LaAlS3 (space group C2/c) by r²SCAN+rVV10 → conventional cell volume 984.4 Å³, number of formula units Z 8
Cu2SnBi (space group P-6m2) by PET-MAD-S 1.6 (machine-learned potential) → unit cell volume (Z = 1) 80.04 Å³
CdHg3Zn2Te6 (space group P3m1) by Stillinger-Weber (force field) → unit cell volume (12 atoms) 381.7 Å³
Rb2KLaCl6 (space group P21/c) by r²SCAN+rVV10 → cell volume (20 atoms) 670.6 Å³
V2Br5Cl (space group P1) by r²SCAN+U+rVV10 → volume of the unit cell 214.7 Å³, number of formula units Z 1
Mn5Si3-type Zr5Si3 by vdW-DF-C09 → volume of the unit cell (Z = 2) 304.1 Å³
RuAsP (space group P21/c) by r2SCAN → cell volume V 188.2 Å³, number of atoms in the cell 12, volume per atom 15.68 Å³
HfZrO4 (space group P-4m2) by LDA → unit-cell volume 64.24 Å³, number of atoms in the cell 6
Hg2Cu3S3Te2 (space group R3m) by r2SCAN → unit cell volume (hexagonal axes) 690.7 Å³, number of atoms in the cell 30
Co2Ni2SiGe (space group Pm) by PET-OMat-S (machine-learned potential) → volume of the conventional unit cell (12 atoms) 135.2 Å³
cyanospinel K2Hg(CN)4 by optB86b-vdW → unit-cell volume (Z = 8) 2086 Å³
LiNbO3 (space group C2/m) by r²SCAN+rVV10 → cell volume V 235.1 Å³, number of atoms in the cell 20
AuCu3-type YPt3 by PBE → unit cell volume (Z = 1) 70.03 Å³
Hf2SiPTe2 (space group P-4m2) by HSE06+D3(BJ) → cell volume V 123.4 Å³, number of formula units Z 1
Ta5Mo2 (space group C2/m) by PET-OMat-S (machine-learned potential) → conventional cell volume (Z = 2) 244.5 Å³, volume per atom 17.46 Å³
TaW2SnSe3S5 (space group P3m1) by PBE+D3(BJ) (remark: doubtful: the k-mesh, or the interpolation on it, may be too coarse) → unit cell volume (12 atoms) 237.4 Å³
RbZn4SbAs2 (space group P4mm) by r2SCAN → unit cell volume 191.4 Å³, number of atoms in the cell 8
Cs3H2F (space group I4/mmm) by r2SCAN → volume of the unit cell 360.8 Å³, number of atoms in the cell 12
Ca2CdH6 (space group Fm-3m) by PBEsol → unit cell volume 386.0 Å³, number of formula units Z 4
CrCoFe6 (space group I4/mmm) by PET-OMat-S (machine-learned potential) → unit cell volume 183.7 Å³, number of formula units Z 2
Zr2N2O (space group I4/mmm) by PBEsol (remark: doubtful: it relaxed to a cell whose proportions differ from the given one's by over 8%) → unit cell volume 175.3 Å³, number of formula units Z 2
TiTaS4 (space group C2/c) by rev-vdW-DF2 → unit cell volume 2396 Å³, number of atoms in the cell 120
V3Cr5Ag2 (space group P4mm) by r2SCAN → unit-cell volume 141.5 Å³, number of atoms in the cell 10
Mg2LaZn2 (space group I4/mmm) by LDA → unit cell volume (Z = 2) 215.1 Å³